[PBEsol] BeCd3S2Se2 in No. 156: unit cell volume = 189.0 Å³, number of atoms in the cell = 8, volume per atom = 23.62 Å³
[r²SCAN+rVV10] HgCdTe2 in No. 19: volume of the conventional unit cell = 535.7 Å³, number of formula units Z = 4, volume per atom = 33.48 Å³
[HSE06] SrAg2SnS3Se in No. 1: unit cell volume = 201.3 Å³, number of atoms in the cell = 8
[r2SCAN] Ca2NiRhSi2 in No. 115: unit cell volume (Z = 1) = 113.9 Å³